When CoPd3 in No. 123 is calculated with SOGGA (remark: doubtful), the ⟨v_F⟩ is 3.567 10⁵ m/s.
When cobalt monogermanide (CoGe) in No. 194 is calculated with PBEsol (remark: doubtful), the ⟨v_F⟩ is 4.847 10⁵ m/s.